First-principles data

We ran RPBE on Li6MnCl8 [Fm-3m] (remark: other calculations of this phase find no net moment) and found that its magnetic moment per formula unit is 5.00 μB. We ran DFT-r2SCAN on NaClO3 [P213] and found that its magnetic moment per formula unit is 0.00 μB. When tetragonal YScPt2 [P4/mmm] is calculated with DFT-r2SCAN, the magnetic moment per formula unit is 0.00 μB. We ran DFT-r2SCAN on orthorhombic Nb4B [Cmcm] and found that its magnetic moment per formula unit is 0.00 μB.